Calculated properties

r2SCAN gives the (010) surface of Ca5Tc6O24 (C2) an adsorption energy of whole H2 in r2SCAN of -0.09 eV.